Within r²SCAN+D3, O3-LCO (remark: the highest of several in any direction) is found to have a LO phonon frequency at Γ of 695 cm⁻¹. InTe (Fm-3m) was studied in HSEsol (remark: the same as its TO mode, since it is a metal in this method), where its LO phonon frequency at Γ equals 85.9 cm⁻¹.